According to r2SCAN with HSE06 band edges, an O interstitial (O(i)) in Pb6B10O21 in P-1 (remark: further charges may be stable) has a (2+/0) thermodynamic transition level above the valence band edge of 0.52 eV, a (2+/0) thermodynamic transition level below the conduction band edge of 3.84 eV, a (0/-) thermodynamic transition level above the valence band edge of 1.35 eV, a (0/-) thermodynamic transition level below the conduction band edge of 3.01 eV, a (-/2-) thermodynamic transition level above the valence band edge of 1.83 eV and a (-/2-) thermodynamic transition level below the conduction band edge of 2.53 eV. According to HSE06 hybrid DFT, Li at the Sr position (Li(Sr)) in SrCuScS3 in Cmcm has a (0/-) thermodynamic transition level above the valence band edge of 0.03 eV and a (0/-) thermodynamic transition level below the conduction band edge of 1.86 eV. At the r2SCAN with HSE06 band edges level, Ta at the Hf position (Ta(Hf)) in polar orthorhombic HfO2 in Pca2_1 (remark: further charges may be stable) shows a (+/0) thermodynamic transition level above the valence band edge of 4.60 eV, a (0/-) thermodynamic transition level above the valence band edge of 4.93 eV, a (0/-) thermodynamic transition level below the conduction band edge of 1.15 eV, a (-/3-) thermodynamic transition level above the valence band edge of 5.20 eV and a (-/3-) thermodynamic transition level below the conduction band edge of 0.88 eV. According to HSE06 hybrid DFT, Sm on Cd's site in CdZn4Se4S in Imm2 (remark: 4f levels left out) has a (+/0) thermodynamic transition level above the valence band edge of 2.28 eV and a (+/0) thermodynamic transition level below the conduction band edge of 0.02 eV. According to PBE0, the C–Be complex (C(B)–Be(B)) in h-BN has a (0/-) thermodynamic transition level above the valence band edge of 5.24 eV. At the HSE06 hybrid DFT level, Ga at the Ge position (Ga(Ge)) in Ca3Ge4 in P6_3/m (6h site at (0.37, 0.06, 0.25)) shows a (0/-) thermodynamic transition level above the valence band edge of 0.35 eV and a (0/-) thermodynamic transition level below the conduction band edge of 0.35 eV. According to DD-RSH-CAM, C at the O position (C(O)) in rhombohedral In2O3 (remark: further charges may be stable) has a (4+/3+) thermodynamic transition level above the valence band edge of 2.79 eV, a (4+/3+) thermodynamic transition level below the conduction band edge of 0.91 eV, a (3+/2+) thermodynamic transition level above the valence band edge of 3.36 eV, a (3+/2+) thermodynamic transition level below the conduction band edge of 0.34 eV, a (2+/-) thermodynamic transition level above the valence band edge of 3.42 eV and a (2+/-) thermodynamic transition level below the conduction band edge of 0.28 eV. According to HSE06 hybrid DFT, interstitial Te in Ta6O13(TeO3)2 in P63/m (remark: further charges may be stable) has a (-/2-) thermodynamic transition level above the valence band edge of 3.08 eV and a (-/2-) thermodynamic transition level below the conduction band edge of 1.25 eV.